Computed values

Q: What does DFT (r2SCAN) give for LaMnSi2 [Pnma]?
A: The average Bader volume per La atom is 21.7 Å^3, the average Bader volume per Mn atom is 14.4 Å^3 and the average Bader volume per Si atom is 21.2 Å^3.

Q: What does DFT (r2SCAN) give for CuMg2Pt3 [Cmmm]?
A: The interband imaginary permittivity ε″ at 0.5 eV is 42, the interband imaginary permittivity ε″ at 0.75 eV is 34, the interband imaginary permittivity ε″ at 1 eV is 29, the interband imaginary permittivity ε″ at 1.25 eV is 21, the interband imaginary permittivity ε″ at 1.5 eV is 17 and the interband imaginary permittivity ε″ at 2 eV is 16.

Task: estimate the r2SCAN+rVV10 result for KLu(C2O4)2·4H2O [I41/a].
Answer: E_hull 31 meV/atom, E_coh per atom 4.95 eV/atom and theoretical density 2.79 g/cc

Task: estimate the r2SCAN+U result for Rb3Ag2NpBr9 [P-3m1].
Answer: highest spin moment in any atom-centred sphere 3.07 Bohr magnetons

Q: What does r2SCAN+rVV10 with HSE06 band edges give for the Ba3Nb2O8(0001)/Zn2SnO4(101) [spinel (111)] heterojunction?
A: The ΔEv (Ba3Nb2O8 relative to Zn2SnO4) is -1.57 eV and the ΔEc (Ba3Nb2O8 relative to Zn2SnO4) is 1.80 eV.

Q: What does DFT (r2SCAN) give for the (001) CoMn surface [P4/nmm]?
A: The E_surf is 1.61 J m⁻².

Q: What does DFT (r2SCAN) give for ScZr3 [P63/mmc]?
A: The Zr quadrupolar coupling magnitude is 23.5 MHz and the max. NQR freq. (Zr) is 6.80 MHz.

Task: estimate the hybrid DFT (HSE06) result for CdF6TlV [Imma].
Answer: max abs(m) in V atomic spheres 1.52 Bohr magnetons